r2SCAN+rVV10 run on Mn₃TeS₈(0001) surface in R-3m, terminated by 4 S over Mn₃Te finished: moment within spheres of topmost atoms (Mn) = 3.11 μB
r2SCAN+SOC run on Ge₂SiO₆ in C2/c, p-type conduction finished: highest power factor over relaxation time (300 K) = 17 ×10¹⁰ W/(m K² s), highest power factor over relaxation time (600 K) = 20 ×10¹⁰ W/(m K² s), highest power factor over relaxation time (900 K) = 21 ×10¹⁰ W/(m K² s)
r2SCAN meta-GGA run on Y₄ZnS₃ in I4/mmm finished: plasma energy = 2.5 eV, root mean square Fermi speed = 0.43 ×10⁶ m/s, coupling weighted logarithmic mean phonon energy = 19 meV, coupling weighted root mean square phonon energy = 22 meV, lambda times mean square phonon energy = 90 meV², phonon energy below which half of lambda lies = 18 meV
r2SCAN+U and HSE06 run on V₂O₃ in P-1 finished: static dielectric constant = 15.1
r2SCAN meta-GGA run on BiTi8O7 in Cmmm finished: Curie Weiss temperature = 62 K
DFT (PBEsol) run on Sc₂Zr₂FeRuCo₂ in I4mm, +2.4% biaxial strain in the (001) plane finished: lowest optical phonon at the zone centre (negative if imaginary) = 103.3 cm⁻¹
HSE06+SOC run on BaAu₂GeSe₂S₂ in C2 finished: undoped conductivity over relaxation time (best conducting, 900 K) = 0.0012 ×10¹⁸ per Ω m s, undoped conductivity over relaxation time (second, 900 K) = 0.0010 ×10¹⁸ per Ω m s, undoped conductivity over relaxation time (third, 900 K) = 0.00080 ×10¹⁸ per Ω m s
r2SCAN+rVV10 run on NbSeBr3 in P2/c finished: bulk over shear modulus = 2.78, longitudinal sound speed = 2.30 km/s, transverse sound speed = 1.13 km/s, mean sound speed = 1.27 km/s, Debye temperature = 124 K, minimum lattice thermal conductivity = 0.27 W/(m K)
HSE06 hybrid DFT run on Li₂SrUTe₄ in P2/m finished: calculated band gap = 1.51 eV
r2SCAN meta-GGA run on Ac₂PuO₆ in Pnnm finished: density = 7.31 g/cm³, energy above competing phases = 57 meV/atom, cohesive energy = 6.30 eV/atom
r2SCAN+rVV10 with HSE06 band edges run on ordered ZnTe₀.₇₅Se₀.₂₅ in P-43m, H interstitial, in the growth that favours it most finished: formation energy with Fermi level at valence band top (charge +1) = 1.08 eV, formation energy with Fermi level at valence band top (charge -1) = 3.40 eV
r2SCAN meta-GGA run on Ba₃SrZn₃H₁₄ in P31m finished: electron effective mass = 0.88 m_e